Simulation summary

formula & symmetry & theory & result \\
\hline
Mg2Pb3S3Se2 & Imm2 & MACE-MPA-0 (machine-learned potential) & volume of the conventional unit cell (20 atoms) 498.4 Å³; volume per atom 24.92 Å³ \\
NbMnNi2 & I4/mmm & r²SCAN+rVV10 & volume of the unit cell (Z = 2) 100.8 Å³ \\